First-principles data

* Fe$_2$CrI$_6$ [C2/m, #12]: rVV10 unit-cell volume 567.8 Å³, number of formula units Z 2
* Nb$_3$YO$_6$ [Cmc2$_1$, #36]: r2SCAN unit cell volume (40 atoms) 514.4 Å³
* Be2Ge [Fm-3m]: PET-OMAD-S (machine-learned potential) unit cell volume 152.7 Å³, number of atoms in the cell 12
* Pt$_8$Ni$_3$Co$_4$ [I4/mmm, #139]: PBEsol cell volume V 391.5 Å³, number of atoms in the cell 30
* Pt$_2$SiS$_6$ [P-31m, #162]: HSE06+D3 cell volume (9 atoms) 158.0 Å³, volume per atom 17.55 Å³
* Zn$_3$SrHg$_4$O$_8$ [R-3m, #166]: r2SCAN volume of the unit cell (hexagonal axes) 714.5 Å³, number of atoms in the cell 48
* BiInTi$_6$ [P-6m2, #187]: MACE-MPA-0 (machine-learned potential) cell volume V (8 atoms) 146.2 Å³, volume per atom 18.27 Å³
* SrSnO3 [Cmcm]: r2SCAN+rVV10 unit-cell volume (20 atoms) 262.0 Å³, volume per atom 13.10 Å³
* Ti$_2$La$_3$Ge$_4$N$_{11}$ [P4bm, #100]: HSE06 cell volume (Z = 2) 590.4 Å³
* Ru$_2$Rb$_3$O$_8$ [R-3m, #166]: r2SCAN unit-cell volume (hexagonal axes, Z = 3) 719.9 Å³
* WNbVSi6 [P2]: SevenNet-l3i5 (machine-learned potential) unit-cell volume 124.0 Å³, number of atoms in the cell 9, volume per atom 13.78 Å³
* rock-salt RbF [Fm-3m]: LDA unit cell volume (8 atoms) 165.4 Å³, volume per atom 20.67 Å³
* Al$_4$Au$_5$Hf [P4/mmm, #123]: HISS cell volume 166.6 Å³, number of atoms in the cell 10
* Ta2NbC3 [P-3m1]: PBEsol unit-cell volume (Z = 1) 65.80 Å³
* RhY$_6$P$_2$S$_3$ [C2/m, #12]: r2SCAN cell volume (Z = 2) 533.8 Å³, volume per atom 22.24 Å³
* Ga$_4$PAs$_3$ [P-43m, #215]: HSE06 unit cell volume 177.7 Å³, number of formula units Z 1, volume per atom 22.21 Å³